Crystal & Space group & System & Theory & Conduction band edge near k = (0, 0, 0.4) relative to the VBM [eV] & Conduction band edge near k = (0, 0.5, 0.34) relative to the VBM [eV] \\
\hline
Cu2ZnSi0.25Ge0.75S4 & Pmn21, orthorhombic & random alloy & HSE06 hybrid DFT & 2.23 & 2.34 \\